r2SCAN with HSE06 band edges gives a Te dopant on an As site (Te(As)) in Ga₂SrAs₂ (space group P2/m) (Wyckoff position 2n (0.26, 0.5, 0.53)) a charge-state transition level (0/+) referenced to the VBM of 0.82 eV and a charge-state transition level (0/+) under the CBM of 0.01 eV.
HSE06 predicts that Ga on Si's site next to Sn on Si's site in diamond cubic Si (space group Fd-3m) has a charge-state transition level (-/0) referenced to the VBM of 0.20 eV and a charge-state transition level (-/0) under the CBM of 0.94 eV.
r2SCAN with HSE06 band edges gives O vacancy in BaHfSi3O9 (space group P-6c2) (site 6k at 0.42 0.28 0.25) a charge-state transition level (0/2+) referenced to the VBM of 2.64 eV, a charge-state transition level (0/2+) under the CBM of 3.84 eV, a charge-state transition level (-/0) referenced to the VBM of 6.11 eV and a charge-state transition level (-/0) under the CBM of 0.37 eV.
HSE06 gives a Ti dopant on a Nb site (Ti(Nb)) in NbCsB₂O₆ (space group Pmn2₁) (remark: further charges may be stable) a charge-state transition level (+/2+) referenced to the VBM of 0.71 eV, a charge-state transition level (+/2+) under the CBM of 4.11 eV, a charge-state transition level (-/+) referenced to the VBM of 1.54 eV and a charge-state transition level (-/+) under the CBM of 3.27 eV.
HSE06 predicts that a complex of a Hf dopant on a Si site and Na at an interstitial site (Hf(Si)–Naᵢ) in α-quartz SiO₂ (space group P3₂21) (remark: the host may rearrange around Hf_Si–Na_i(-1)) has a charge-state transition level (-/+) referenced to the VBM of 6.32 eV and a charge-state transition level (-/+) under the CBM of 1.46 eV.
DD-RSH-CAM predicts that an In vacancy (V(In)) in InRb₆P₃S₁₄ (space group C2/c) has a charge-state transition level (0/+) referenced to the VBM of 1.15 eV, a charge-state transition level (0/+) under the CBM of 3.06 eV, a charge-state transition level (-/0) referenced to the VBM of 1.46 eV and a charge-state transition level (-/0) under the CBM of 2.75 eV.
r2SCAN with HSE06 band edges predicts that H at an interstitial site (Hᵢ) in TaBiO₄ (space group Pnna) has a charge-state transition level (-/+) referenced to the VBM of 3.52 eV and a charge-state transition level (-/+) under the CBM of 0.93 eV.
r2SCAN with HSE06 band edges gives interstitial Rh (Rhᵢ) in orthorhombic RhLaO₃ a charge-state transition level (0/+) referenced to the VBM of 1.23 eV and a charge-state transition level (0/+) under the CBM of 0.91 eV.